Ti₅Si₂C₃ MAX phase
functional: PBEsol+DMFT at 600 K with a fixed double counting
magnetic ions' share of the states at the poorer edge of the gap by DMFT, taken as 0 if there is no gap or a wide band sets it: 0.00 %
electronic heat capacity coefficient by DMFT: 7 mJ/(mol K²)

Na4LiCe3Se8 (R-3m)
functional: r2SCAN+rVV10
vibrational entropy (50 K): 86 J/(mol K)
vibrational entropy (100 K): 253 J/(mol K)
vibrational entropy (200 K): 490 J/(mol K)
vibrational entropy (298 K): 642 J/(mol K)
vibrational entropy (600 K): 915 J/(mol K)
vibrational entropy (1000 K): 1118 J/(mol K)